GaAlNP (space group P3m1) | PBEsol | minimum optical phonon frequency ω_min at the Γ point (imaginary modes negative): 109.2 cm-1
Cs₃Hg₂PdF₉ (space group P3̄m1) | r²SCAN | average electron effective mass: 0.47 m0
Mg2SiO4 (space group P-3m1) | SCAN | average electron effective mass: 0.41 m0
FrCsRhF₅ (space group Pmmm) | r²SCAN | theoretical E_gap: 0.72 eV